r2SCAN predicts that tetragonal Sc₅ZnAl₄ in P4/mmm has an electrons per atom (filled shells, Sc 3d) of 2.0, a band centre from the Fermi level (filled shells, Sc 3d) of -1.78 eV, an electrons per atom (filled shells, Zn 3d) of 9.9, a band centre from the Fermi level (filled shells, Zn 3d) of -7.28 eV, an electrons per atom (filled shells, Al 3p) of 2.4 and a band centre from the Fermi level (filled shells, Al 3p) of -2.65 eV.
r2SCAN+rVV10 predicts that Ca4CdSe5 in R-3m has an electrons per atom (filled shells, Cd 4d) of 10, a band centre from the valence band top (filled shells, Cd 4d) of -7.76 eV, an electrons per atom (filled shells, Se 4p) of 5.4 and a band centre from the valence band top (filled shells, Se 4p) of -1.62 eV.
r2SCAN gives rhombohedral Sc₄RhIr₂Ga in R3̄m an electrons per atom (filled shells, Ga 4s) of 1.3, a band centre from the Fermi level (filled shells, Ga 4s) of -6.97 eV, an electrons per atom (filled shells, Ga 4p) of 2.6 and a band centre from the Fermi level (filled shells, Ga 4p) of -2.85 eV.
r2SCAN predicts that orthorhombic NaNiUSe₃ in Cmcm has an electrons per atom (filled shells, Ni 3d) of 8.7, a band centre from the Fermi level (filled shells, Ni 3d) of -1.72 eV, an electrons per atom (filled shells, U 6d) of 2.6, an electrons per atom (filled shells, U 5f) of 3.0, a band centre from the Fermi level (filled shells, U 5f) of -0.75 eV and an electrons per atom (filled shells, Se 4p) of 4.5.
r2SCAN+U predicts that monoclinic SrLa₃Fe₄O₁₂ in Pm has an electrons per atom (filled shells, La 5d) of 1.1, a band centre from the Fermi level (filled shells, La 5d) of -3.33 eV, an electrons per atom (filled shells, La 4f) of 0.2, a band centre from the Fermi level (filled shells, La 4f) of -2.44 eV, an electrons per atom (filled shells, Fe 3d) of 5.6 and a band centre from the Fermi level (filled shells, Fe 3d) of -5.96 eV.
r2SCAN+rVV10 predicts that orthorhombic CsPdH in Cmcm has an electrons per atom (filled shells, Cs 5p) of 5.9, a band centre from the valence band top (filled shells, Cs 5p) of -8.96 eV, an electrons per atom (filled shells, Pd 4d) of 9.6, a band centre from the valence band top (filled shells, Pd 4d) of -1.21 eV, an electrons per atom (filled shells, H 1s) of 1.3 and a band centre from the valence band top (filled shells, H 1s) of -4.19 eV.
r2SCAN+rVV10 predicts that C4H12AuN in P4/nmm has an electrons per atom (filled shells, N 2p) of 2.3, a band centre from the valence band top (filled shells, N 2p) of -7.30 eV, an electrons per atom (filled shells, H 1s) of 0.7, a band centre from the valence band top (filled shells, H 1s) of -6.50 eV, an electrons per atom (filled shells, Au 5d) of 9.9 and a band centre from the valence band top (filled shells, Au 5d) of -1.15 eV.
r2SCAN+U predicts that triclinic LaTi₁₁O₂₀ in P1̄ has an electrons per atom (filled shells, O 2p) of 5.0 and a band centre from the valence band top (filled shells, O 2p) of -5.14 eV.
r2SCAN+rVV10 gives orthorhombic TaNi₂TeSe in Pnma an electrons per atom (filled shells, Te 5p) of 4.2, a band centre from the Fermi level (filled shells, Te 5p) of -3.92 eV, an electrons per atom (filled shells, Se 4p) of 4.5 and a band centre from the Fermi level (filled shells, Se 4p) of -3.91 eV.
r2SCAN+rVV10 gives FeNbSe2 in P21/c an electrons per atom (filled shells, Fe 3d) of 6.7, a band centre from the Fermi level (filled shells, Fe 3d) of -2.83 eV, an electrons per atom (filled shells, Nb 4d) of 4.3, a band centre from the Fermi level (filled shells, Nb 4d) of -3.01 eV, an electrons per atom (filled shells, Se 4p) of 4.4 and a band centre from the Fermi level (filled shells, Se 4p) of -4.07 eV.
r2SCAN predicts that hexagonal Mg₂AuAl in P6₃/mmc has an electrons per atom (filled shells, Au 5d) of 9.7, a band centre from the Fermi level (filled shells, Au 5d) of -6.23 eV, an electrons per atom (filled shells, Al 3p) of 3.2 and a band centre from the Fermi level (filled shells, Al 3p) of -3.46 eV.
r2SCAN gives tetragonal Ti₂CuZn in P4/mmm an electrons per atom (filled shells, Ti 3d) of 3.1, a band centre from the Fermi level (filled shells, Ti 3d) of -1.47 eV, an electrons per atom (filled shells, Cu 3d) of 9.7, a band centre from the Fermi level (filled shells, Cu 3d) of -3.29 eV, an electrons per atom (filled shells, Zn 3d) of 9.9 and a band centre from the Fermi level (filled shells, Zn 3d) of -7.22 eV.